{"compound": "IrNbTi2", "space_group": "Ama2, no. 40", "method": "r²SCAN", "bulk modulus [GPa]": 197}